Computed values

Hf3MoCN3 [Pm-3m] / HSE06 / lowest optical phonon at the zone centre (negative if imaginary): 115.8 cm⁻¹
C5H5Br3GaN [P2_1/c] / r2SCAN+rVV10 shifted to the HSE06 gap / refractive index at long wavelengths: 1.75 / electronic permittivity: 3.08 / refractive index at 589 nm: 1.79 / birefringence at long wavelengths: 0.169 / birefringence at 589 nm: 0.185 / Abbe number: 30
Cd2ZnSe2S [Cmc21], In on Cd's site / r2SCAN+rVV10 with HSE06 band edges / transition level above valence band (+1/0): 2.00 eV / transition level below conduction band (+1/0): 0.02 eV
ZrMnCoSn [F-43m] / PBEsol / elastic constant C44: 93.26 GPa / Poisson's ratio (Hill average): 0.278 / longitudinal speed of sound in a polycrystal: 5.827 km/s / transverse speed of sound in a polycrystal: 3.230 km/s / elastic Debye temperature: 436.1 K
silver manganese chromium sulfide AgMn3Cr8S16 [R3m], (10-11)-oriented surface, terminated by Cr (out of 3 Cr) over 2 S / r²SCAN / work function: 4.55 eV
LaMgPtAl intermetallic [Cmc2_1] / r²SCAN / elastic constant (C44): 38.1 GPa / elastic constant (C55): 60.6 GPa / elastic constant (C66): 31.0 GPa
NbFeRuAl [F-43m], 99Ru Mössbauer spectrum / r²SCAN / isomer shift against Ru metal (Ru): -0.12 mm/s / quadrupole coupling (Ru): 0.00 mm/s
samarium nitride SmN [Fm-3m] / HSE06 / undoped carriers of each sign (600 K): 9.7e+16 per cm³ / undoped carriers of each sign (900 K): 1.6e+18 per cm³
Ba6 Br3 N1 Pt2 [C2/m] / r2SCAN+rVV10 / absorption of a small sphere in water (400 to 700 nm): 4.9 μm²/μm³ / absorption of a small sphere in water (700 to 1350 nm): 9.2 μm²/μm³
Sr3In2O6 [I4/mmm] / r²SCAN / volume: 15.7 Å³ per atom
hcp Zn [P6_3/mmc], spin polarization neglected / r²SCAN / density: 7.55 g/cm³ / cohesive energy: 1.46 eV/atom / states at Fermi level: 0.185 per eV per atom [experiment: Zn (P63/mmc): cohesive energy 130.5 kJ/mol, or 1.353 eV per atom (heat of sublimation); Zn (hcp, P63/mmc): density 7133 kg/m³ (298 K)]
calcium nickel oxide CaNi2O4 [P2/c] / r2SCAN+U / net moment: 0.14 μB per atom